Simulation summary

Task: estimate the r2SCAN with HSE06 band edges result for La on Sr's site in SrCaSn (space group Pnma) (in the growth that favours it most).
Answer: defect formation energy with EF halfway between the VBM and CBM 0.00 eV

Task: estimate the DFT-PBEsol result for a (001) thin film of MnKO4 (around 11 Å in thickness).
Answer: unit-cell edge length a 5.697 Å, cell length b 9.046 Å, avg. NN distance rNN 1.789 Å and geometric thickness (center to center of the outermost atoms) 10.46 Å

Q: What does DFT-PBEsol give for AgY (space group Cmcm, no. 63) (remark: without LO-TO splitting)?
A: The highest Γ-point phonon frequency is 151 1/cm.

Task: estimate the DFT-r2SCAN result for ZnCd3O4 (space group P-43m, no. 215).
Answer: rms atomic displacement of cadmium per Cartesian direction at 298 K 0.127 Å, rms atomic displacement of zinc per Cartesian direction at 298 K 0.118 Å and rms atomic displacement of oxygen per Cartesian direction at 298 K 0.122 Å

Task: estimate the r2SCAN+rVV10 result for PaPb2Rb2S6 (space group C2/m, no. 12).
Answer: theoretical Eg 0.00 eV

Task: estimate the DFT-r2SCAN result for Ti5ON4 (space group Immm).
Answer: imaginary part of the interband dielectric function at 0.5 eV 54, imaginary part of the interband dielectric function at 0.75 eV 17, imaginary part of the interband dielectric function at 1 eV 9.8, imaginary part of the interband dielectric function at 1.25 eV 6.8, imaginary part of the interband dielectric function at 1.5 eV 5.2 and imaginary part of the interband dielectric function at 2 eV 3.6

Q: What does DFT-HSE06 give for C7H5I2O2Re (space group C2/m, no. 12)?
A: The theoretical minimum direct energy gap is 2.95 eV, the bandgap calculated with spin–orbit coupling (SOC) is 2.78 eV and the theoretical minimum direct band gap with spin-orbit coupling is 2.84 eV.

Q: What does DFT-r2SCAN give for δ-In3Cu7?
A: The width of the energy range where the principal components of Re ε differ in sign is 0.00 eV and the avg. Im ε_inter for λ from 800 to 2500 nm is 51.

Q: What does DFT-r2SCAN give for Au4Sr3 (space group Immm, no. 71)?
A: The D(EF) with spin-orbit interaction is 0.44 per eV per atom.

Task: estimate the DFT-r2SCAN result for Zn6CuPt (space group R-3m, no. 166).
Answer: g(EF) 0.22 per eV per atom

Q: What does DFT-PBEsol give for a neutral Nb-site vacancy (site 2 of 2) in NbTaC2 (space group P2/m, no. 10) (24-atom supercell, elemental reference states)?
A: The formation energy is 4.86 eV.

Task: estimate the DFT-r2SCAN result for NiFeP6 (space group C2/m, no. 12).
Answer: V/N 14.4 A^3/atom